DFT results

SrS2O6 (space group R3); r2SCAN and r2SCAN+rVV10; static dielectric constant: 3.7